Simulation summary

crystal & symmetry & system & method & remark & result \\
\hline
N2WY & No. 62 & - & r2SCAN & - & magnetic moment 0.00 μB per atom \\
Cu2HgO4 & No. 88 & O monovacancy (V_O), equilibrated with the crystal's decomposition phases & r2SCAN with HSE06 band edges & further charges may be stable & formation energy with Fermi level in mid gap 1.14 eV \\